{"formula": "CdSc2Se4", "sg": "Fd-3m", "xc": "a thermal average over PBEsol's bands (fitted to HSE06's)", "electrons' conductivity mass on HSE06's bands [mₑ]": 0.257}